DFT results

tetragonal hafnium dioxide by PBE -> ⟨ε_∞⟩ 5.024, mean long-wavelength refractive index 2.241, n_e − n_o -0.119; vs experiment: HfO2 (phase not stated): electronic permittivity 4 (refractive index squared), refractive index 1.95 (infrared)
ZnCdSnTe3 (P3m1, No. 156) by PBEsol (remark: doubtful) -> ⟨ε_∞⟩ 10.78, mean long-wavelength refractive index 3.284